Simulation summary

When Ba₂BiTaO₆ (Pmm2) is calculated with r²SCAN, the volume is 18 Å³/atom.

We ran r²SCAN on Ce4NS3Cl3 (Cmc21) and found that its volume is 24 Å³/atom.